According to GLLB-SC, the calcium gallium nitride Ca3GaN3 in No. 176 has a calculated band gap in GLLB-SC of 2.71 eV.